| Crystal | Space group | Method | Result |
|---|---|---|---|
| tetragonal Ti₂CoSi₂ | P4/mbm, no. 127 | SevenNet-0 (machine-learned potential) | cell volume 136.6 Å³; number of formula units Z 2 |
| monoclinic Cu₂CdGeS₂Se₂ | C2, no. 5 | r2SCAN | unit cell volume (16 atoms) 341.8 Å³ |
| tetragonal Ba₂MnFeO₆ | P4/mmm, no. 123 | PBE | cell volume V 124.7 Å³; number of atoms in the cell 10 |
| Hf2NiAl3 | R-3m | TM | unit cell volume (hexagonal axes) 285.6 Å³; number of formula units Z 3 |
| hexagonal CaGa₂ | P6₃/mmc, no. 194 | HSE06 | cell volume (Z = 2) 127.6 Å³ |
| hexagonal SiC (silicon carbide) | P-6m2, no. 187 | GFN1-xTB (tight binding) | unit cell volume 63.88 Å³; number of atoms in the cell 4 |
| trigonal Cd₂Al₂Se₃Te₂ | P-3m1, no. 164 | PET-MAD-S 1.6+D3(BJ) (machine-learned potential) | cell volume V (Z = 1) 242.4 Å³; volume per atom 26.93 Å³ |
| orthorhombic Nb₂AsP | Imm2, no. 44 | PET-OMAD-S (machine-learned potential) | volume of the unit cell (8 atoms) 131.1 Å³ |
| hexagonal RbCdCl₃ (rubidium cadmium chloride) | P6₃/mmc, no. 194 | PET-MAD-S 1.6 (machine-learned potential) | unit cell volume 290.5 Å³; number of atoms in the cell 10; volume per atom 29.05 Å³ |
| Sn8S3Se4Te | R3m | r2SCAN | unit cell volume (hexagonal axes) 1316 Å³; number of formula units Z 3 |
| tetragonal IrRh₂Ga₃ | P4/mmm, no. 123 | BLYP | conventional cell volume 90.51 Å³; number of formula units Z 1 |
| monoclinic CdZn₄Te₅ | Cm, no. 8 | r2SCAN | volume of the unit cell 595.9 Å³; number of atoms in the cell 20 |
| orthorhombic BaSrHf₂O₆ | Pmm2, no. 25 | MACE-MPA-0 (machine-learned potential) | conventional cell volume 145.3 Å³; number of atoms in the cell 10 |
| tetragonal SrPt₄Si₄ | I4/m, no. 87 | r2SCAN | volume of the conventional unit cell (18 atoms) 324.9 Å³ |
| PtCu2 | Fm-3m | PW91 | volume of the unit cell 196.7 Å³; number of atoms in the cell 12; volume per atom 16.39 Å³ |
| Ba2OS | Cmc21 | r2SCAN+rVV10 | unit-cell volume 475.5 Å³; number of formula units Z 4 |